First-principles data

BaSi2 (barium disilicide) (P4332, no. 212) | PET-MAD-S 1.6 (machine-learned potential) | unit cell volume (Z = 4): 303.9 Å³ | volume per atom: 25.32 Å³
MgSc3Hf2N6 (C2/m, no. 12) | r2SCAN meta-GGA | unit cell volume (Z = 2): 271.4 Å³
Sc5Ir2O12 (C2/m) | PBE0 | unit cell volume (38 atoms): 427.9 Å³ | volume per atom: 11.26 Å³
IrRhPb4 (P4/mmm, no. 123) | SCAN | unit cell volume (Z = 1): 141.8 Å³ | volume per atom: 23.64 Å³
AlBN2 (P3m1, no. 156) | DFT-LDA | unit cell volume: 32.21 Å³ | number of atoms in the cell: 4 | volume per atom: 8.051 Å³
Cu2SiO4 (Fddd) | r2SCAN+U | unit cell volume (56 atoms): 593.6 Å³
β-tin(II) telluride | DFT-LDA | unit cell volume (8 atoms): 246.7 Å³ | volume per atom: 30.84 Å³
Ga3Al2PAs4 (R3m, no. 160) | DFT (PBEsol) | unit cell volume (hexagonal axes): 666.3 Å³ | number of formula units Z: 3 | volume per atom: 22.21 Å³
pyrochlore bismuth iridate | WC | unit cell volume (88 atoms): 1101 Å³
Al2PN (P-4m2) | PET-OMAD-S (machine-learned potential) | unit cell volume: 59.11 Å³ | number of atoms in the cell: 4
MgNi2AgGe2 (Pmn21, no. 31) | DFT (PBE) | unit cell volume (12 atoms): 184.1 Å³
HfZr4C2P3 (R-3m, no. 166) | DFT (PBEsol) | unit cell volume (hexagonal axes, 30 atoms): 471.5 Å³
Li3Al2 (R-3m, no. 166) | r2SCAN+rVV10 | unit cell volume (hexagonal axes): 241.5 Å³ | number of atoms in the cell: 15
In2B4PSb5 (Cm, no. 8) | DFT (PBEsol) | unit cell volume: 511.1 Å³ | number of atoms in the cell: 24
Mo4Ir3Rh (I4/mmm) | HSE06 hybrid DFT | unit cell volume (16 atoms): 231.2 Å³
Zn6Bi3As (R-3m, no. 166) | r2SCAN meta-GGA | unit cell volume (hexagonal axes, Z = 3): 757.2 Å³ | volume per atom: 25.24 Å³
Sr2Au (Pnnm, no. 58) | DFT (PBEsol) | unit cell volume (Z = 2): 238.6 Å³
RbYS2 (R-3m, no. 166) | HSE06 hybrid DFT | unit cell volume (hexagonal axes): 328.3 Å³ | number of atoms in the cell: 12 | volume per atom: 27.36 Å³
LaBi3Ni4O12 (P1, no. 1) | r2SCANh | unit cell volume: 225.4 Å³ | number of atoms in the cell: 20
TaNb2O6 (P42/mnm, no. 136) | r2SCAN meta-GGA | unit cell volume (18 atoms): 213.8 Å³
Zr2Fe12P7 (P-6, no. 174) | r2SCAN meta-GGA | unit cell volume (21 atoms): 246.3 Å³ | volume per atom: 11.73 Å³
AlInC3N6 (R3c, no. 161) | MACE-MPA-0 (machine-learned potential) | unit cell volume (hexagonal axes): 831.2 Å³ | number of formula units Z: 6 | volume per atom: 12.59 Å³
Y2Mg2Si2Te (P63/mmc, no. 194) | r2SCAN+rVV10 | unit cell volume (14 atoms): 346.8 Å³ | volume per atom: 24.77 Å³
LaRuPbSi (P21/m, no. 11) | DFT (PBEsol) | unit cell volume (8 atoms): 175.0 Å³ | volume per atom: 21.87 Å³
Ca3Y2ScTe6 (C2/m, no. 12) | r2SCAN+rVV10 | unit cell volume: 707.3 Å³ | number of atoms in the cell: 24
cubic strontium germanate | vdW-DF3-opt2 | unit cell volume: 55.75 Å³ | number of formula units Z: 1 | volume per atom: 11.15 Å³
VSe2 (vanadium diselenide) (P63/mmc, no. 194) | r2SCAN+rVV10 | unit cell volume (12 atoms): 246.2 Å³
LiRu4ZnP4 (P4/mmm) | r2SCAN meta-GGA | unit cell volume (10 atoms): 145.3 Å³
TiNb5Al2C4 (P3m1, no. 156) | DFT (PBEsol) | unit cell volume (Z = 1): 157.4 Å³ | volume per atom: 13.12 Å³
SnSi3 (P2/m) | WC | unit cell volume: 185.4 Å³ | number of atoms in the cell: 8
La2YCuTe5 (Cmc21, no. 36) | r2SCAN+rVV10 | unit cell volume: 1083 Å³ | number of atoms in the cell: 36
KFeI4 (I41/a, no. 88) | r2SCAN+U | unit cell volume: 1054 Å³ | number of formula units Z: 4